DFT results

compound	space group	method	result
RbLiPtF6	P-31c, trigonal	r²SCAN	cell volume V 296.4 Å³; number of atoms in the cell 18
Ag2CdSnS4	Pm, monoclinic	PET-OMAD-S (machine-learned potential)	cell volume V 191.9 Å³; number of formula units Z 1; volume per atom 23.98 Å³
Cs2TlTeSe	P2_1/m, monoclinic	r²SCAN+rVV10	cell volume V 416.5 Å³; number of atoms in the cell 10
YRu2Sb2	I4/mmm, tetragonal	PET-OMat-S (machine-learned potential)	cell volume V (10 atoms) 213.0 Å³; volume per atom 21.30 Å³
tetragonal SrHfO3	I4/mcm	SevenNet-l3i5 (machine-learned potential)	cell volume V (20 atoms) 278.4 Å³
Al5PAs3Sb	R3m, rhombohedral	GFN1-xTB (tight binding)	cell volume V (hexagonal axes) 667.6 Å³; number of formula units Z 3
Bi3Se4	R-3m	LDA	cell volume V (hexagonal axes) 573.2 Å³; number of formula units Z 3
nickel(II) metavanadate	P-31m, trigonal	GGA-PBE	cell volume V 88.47 Å³; number of atoms in the cell 9; volume per atom 9.830 Å³
Ac2VTcO6	R-3, rhombohedral	r²SCAN	cell volume V (hexagonal axes) 388.8 Å³; number of formula units Z 3
magnesium gallium selenide	P-42m, tetragonal	r²SCAN	cell volume V 177.8 Å³; number of atoms in the cell 7; volume per atom 25.40 Å³
Y2CuFeO5	Pmn2_1, orthorhombic	r²SCAN+U	cell volume V (18 atoms) 248.2 Å³
Au3P2	P-4m2	HSE06	cell volume V 90.41 Å³; number of atoms in the cell 5
Sn3Ge5	Cm, monoclinic	r²SCAN	cell volume V 438.4 Å³; number of atoms in the cell 16
Sr7CaRu4Ga4	R3m, rhombohedral	r²SCAN	cell volume V (hexagonal axes) 1559 Å³; number of formula units Z 3
Sn2SiO6	P6_322, hexagonal	r²SCAN+rVV10	cell volume V 191.0 Å³; number of formula units Z 2; volume per atom 10.61 Å³
AuInSb	I4mm, tetragonal	r²SCAN+SOC	cell volume V 139.4 Å³; number of formula units Z 2